When Be3N2 (space group P63/mmc) is calculated with SCAN, the unit-cell volume is 67.56 Å³ and the number of atoms in the cell is 10.
We ran PBE+U on Co$_4$MnCaO$_8$ (space group F-43m) and found that its volume of the unit cell is 589.1 Å³ and its number of formula units Z is 4.
We ran rigid-ion Morse (force field) on SiGeO4 (space group Cmmm) and found that its conventional cell volume (12 atoms) is 106.4 Å³.
When V2Te (space group P4/nmm) is calculated with optB88-vdW, the unit-cell volume (6 atoms) is 113.6 Å³.
When La2Te2S (space group P-3m1) is calculated with SevenNet-l3i5 (machine-learned potential), the unit cell volume (Z = 1) is 181.2 Å³.
We ran r2SCAN+rVV10 on YOBr$_2$ (space group C2/m) and found that its unit cell volume is 373.6 Å³ and its number of atoms in the cell is 16.
We ran DFT (PBEsol) on Cs2LiInI6 (space group P4/mmm) and found that its cell volume (Z = 1) is 409.9 Å³.
We ran SevenNet-0+D3(BJ) (machine-learned potential) on LiNa$_5$S$_6$ (space group Amm2) and found that its unit cell volume is 486.1 Å³, its number of formula units Z is 2 and its volume per atom is 20.25 Å³.
We ran DFT (r2SCAN) on CsO7P2Y (space group P2_1/c) and found that its unit cell volume (44 atoms) is 741.4 Å³.
We ran revTPSS on GaAg$_4$Pt$_4$ (space group R-3m) and found that its conventional cell volume (hexagonal axes) is 878.6 Å³, its number of formula units Z is 6 and its volume per atom is 16.27 Å³.
We ran r2SCAN+D3(BJ) on Zr$_2$Si (space group I4/mcm) and found that its unit-cell volume (12 atoms) is 229.1 Å³.
When BiTlTe$_2$ (space group R-3m) is calculated with rev-vdW-DF2, the cell volume V (hexagonal axes) is 422.0 Å³ and the number of formula units Z is 3.
When Sr3Pd3Ga2Sn (space group Amm2) is calculated with DFT (PBEsol), the unit cell volume (Z = 2) is 399.5 Å³.
When Cd$_3$Ir$_2$Fe (space group P4/mmm) is calculated with hybrid DFT (HSE06) (remark: not the ground state), the unit cell volume is 100.0 Å³ and the number of formula units Z is 1.
We ran SevenNet-l3i5 (machine-learned potential) on In$_4$AuCu$_2$ (space group C2/m) and found that its cell volume V (14 atoms) is 301.7 Å³ and its volume per atom is 21.55 Å³.
We ran HSEsol on MgBaTeSe (space group P6$_3$mc) and found that its unit cell volume (Z = 2) is 283.2 Å³.